{"compound": "Mn2Co4Ga2C", "space_group": "No. 139", "method": "r2SCAN", "wavelength of the reflectance dip [nm]": 740, "reflectance at the local minimum of the reflection spectrum [%]": 46}
{"compound": "Y2Zn6In", "space_group": "No. 164", "method": "PBEsol", "lowest optical-branch frequency at the BZ center (negative for an imaginary mode) [cm⁻¹]": 85.99}
{"compound": "KNaFe2Br6", "space_group": "No. 15", "method": "r2SCAN+U+rVV10", "E above hull [meV per atom]": 54, "mass density [g/cm³]": 3.56}
{"compound": "TaFe4Ir", "space_group": "No. 156", "method": "r2SCAN", "ΔHf [eV/atom]": -0.17}
{"compound": "potassium borohydride", "space_group": "No. 137", "method": "r2SCAN shifted to the HSE06 gap", "zero-frequency electronic refractive index": 1.51, "optical dielectric constant": 2.29, "589 nm refractive index": 1.53, "optical birefringence (λ → ∞)": 0.003, "birefringence (λ = 589 nm)": 0.003, "constringence": 50, "experiment": "KBH4 (Fm-3m): refractive index 1.49 (at 589 nm)"}
{"compound": "FrYbMnSe3", "space_group": "Cmcm", "method": "r2SCAN+rVV10", "degree of transport spin polarisation [%]": 100}
{"compound": "Mn3Cr2Sn(PO4)6", "space_group": "No. 1", "method": "r2SCAN+U shifted to the HSE06 gap", "zero-frequency electronic refractive index": 1.94, "optical dielectric constant": 3.75, "589 nm refractive index": 1.69, "optical birefringence (λ → ∞)": 0.167, "birefringence (λ = 589 nm)": 0.735, "photon energy at which the direct absorption coefficient reaches 1 μm⁻¹ [eV]": 1.47}
{"compound": "LaZnAl", "space_group": "No. 74", "method": "r2SCAN", "ωp [eV]": 4.65, "√⟨v_F²⟩ [×10⁵ m/s]": 5.72, "λ × ρ0 [×10⁻¹⁶ Ω m²]": 14.2, "minimum unscreened plasma frequency [eV]": 4.42, "largest principal plasma frequency [eV]": 4.85, "ρλ along the most favorable axis [×10⁻¹⁶ Ω m²]": 12.8}
{"compound": "UNi2Ge2 (1 0 3)", "space_group": "No. 139", "system": "terminated by Ni over Ge", "method": "r2SCAN", "surface energy per unit area [J/m2]": 1.22}
{"compound": "Sn3S4", "space_group": "R-3m", "system": "holes", "method": "HSE06 with spin–orbit coupling", "maximum power factor per unit relaxation time (PF/τ) at 300 K [×10¹⁰ W/(m K² s)]": 2.9, "maximum power factor per unit relaxation time (PF/τ) at 600 K [×10¹⁰ W/(m K² s)]": 1.9, "maximum power factor per unit relaxation time (PF/τ) at 900 K [×10¹⁰ W/(m K² s)]": 3.2}
{"compound": "film of YPt2(111) (Fd-3m) on PdTe(0001) (P63/mmc)", "method": "r2SCAN+rVV10", "work of separation [J/m2]": 2.61, "smallest cross-interface atomic separation [Å]": 2.67, "work function difference (film minus the substrate) [eV]": -1.16}
{"compound": "AuSbSe2", "space_group": "No. 166", "method": "r2SCAN+rVV10", "elastic stiffness C11 [GPa]": 46.2, "elastic stiffness C12 [GPa]": 27.7, "elastic stiffness C13 [GPa]": 53.7, "elastic stiffness C33 [GPa]": 159, "elastic stiffness C44 [GPa]": 0.4, "elastic stiffness C14 [GPa]": 2.4}
{"compound": "K3La2PuS6", "space_group": "No. 12", "method": "r2SCAN+rVV10", "effective mass of electrons [mₑ]": 30.00}
{"compound": "Mg2ScNbO6", "space_group": "No. 146", "system": "n-type conduction", "method": "HSE06 with spin–orbit coupling", "Seebeck coefficient (1e+18 cm⁻³ doping, 300 K) [uV/K]": -763, "Seebeck coefficient (1e+19 cm⁻³ doping, 300 K) [uV/K]": -565, "Seebeck coefficient (1e+20 cm⁻³ doping, 300 K) [uV/K]": -369, "Seebeck coefficient (1e+21 cm⁻³ doping, 300 K) [uV/K]": -185}
{"compound": "BaCaAl4O8", "space_group": "No. 44", "system": "n-type conduction", "method": "HSE06 with spin–orbit coupling", "Seebeck coefficient (1e+18 cm⁻³ doping, 600 K) [uV/K]": -469, "Seebeck coefficient (1e+19 cm⁻³ doping, 600 K) [uV/K]": -274, "Seebeck coefficient (1e+20 cm⁻³ doping, 600 K) [uV/K]": -107}
{"compound": "YAl3C3 (20-21)", "space_group": "No. 194", "method": "r2SCAN+rVV10", "remark": "may be polar", "surface energy per unit area [J/m2]": 2.14}